Simulation summary

Calculations on Zr3Cu4Si2 [P-62m, No. 189] with r2SCAN, for the best-conducting or the mean polarisation (remark: above a zero of ε1 at 1.18 eV that is too damped to count) yield an energy of the lowest plasmon for the best-conducting or the mean polarisation of 16.13 eV. Calculations on Sc2BiTe [R-3m, No. 166] with r2SCAN, for the best-conducting or the mean polarisation (remark: above a zero of ε1 at 0.99 eV that is too damped to count) yield an energy of the lowest plasmon for the best-conducting or the mean polarisation of 15.92 eV. Calculations on Sr2Zn5Si3 [P4mm, No. 99] with r2SCAN, for the best-conducting or the mean polarisation (remark: above a zero of ε1 at 1.17 eV that is too damped to count) yield an energy of the lowest plasmon for the best-conducting or the mean polarisation of 13.39 eV.